Crystal	Method	Result
GaSb/In<sub>0.5625</sub>Al<sub>0.0625</sub>Ga<sub>0.375</sub>As (substrate: GaSb(001))	HSE06 + SOC	conduction-band offset (In<sub>0.5625</sub>Al<sub>0.0625</sub>Ga<sub>0.375</sub>As minus GaSb) -0.768 eV; valence-band offset (GaSb minus In<sub>0.5625</sub>Al<sub>0.0625</sub>Ga<sub>0.375</sub>As) 0.443 eV; theoretical energy gap of GaSb 0.589 eV; theoretical energy gap of In<sub>0.5625</sub>Al<sub>0.0625</sub>Ga<sub>0.375</sub>As 0.264 eV
Zn0.375Cd0.625Se/Hg0.125Zn0.5625Cd0.3125Se0.875Te0.125 on InP(001)	HSE06 + SOC	conduction-band offset (Hg<sub>0.125</sub>Zn<sub>0.5625</sub>Cd<sub>0.3125</sub>Se<sub>0.875</sub>Te<sub>0.125</sub> minus Zn<sub>0.375</sub>Cd<sub>0.625</sub>Se) -0.0132 eV; valence-band offset (Zn<sub>0.375</sub>Cd<sub>0.625</sub>Se minus Hg<sub>0.125</sub>Zn<sub>0.5625</sub>Cd<sub>0.3125</sub>Se<sub>0.875</sub>Te<sub>0.125</sub>) -0.250 eV; theoretical energy gap of Zn<sub>0.375</sub>Cd<sub>0.625</sub>Se 1.62 eV; theoretical energy gap of Hg<sub>0.125</sub>Zn<sub>0.5625</sub>Cd<sub>0.3125</sub>Se<sub>0.875</sub>Te<sub>0.125</sub> 1.36 eV
Ga0.4375In0.5625As/AlSb0.5As0.5 (substrate: AlSb0.5As0.5(110))	HSE06 + SOC	conduction-band offset (AlSb0.5As0.5 minus Ga0.4375In0.5625As) 0.948 eV; valence-band offset (Ga0.4375In0.5625As minus AlSb0.5As0.5) 0.072 eV; theoretical energy gap of Ga0.4375In0.5625As 0.556 eV; theoretical energy gap of AlSb0.5As0.5 1.575 eV
Ga<sub>0.5</sub>In<sub>0.5</sub>P/Ga<sub>0.9375</sub>Al<sub>0.0625</sub>As (substrate: GaAs(001))	HSE06 + SOC	conduction-band offset (Ga0.9375Al0.0625As minus Ga0.5In0.5P) -0.136 eV; valence-band offset (Ga0.5In0.5P minus Ga0.9375Al0.0625As) -0.430 eV; theoretical energy gap of Ga0.5In0.5P 1.940 eV; theoretical energy gap of Ga0.9375Al0.0625As 1.373 eV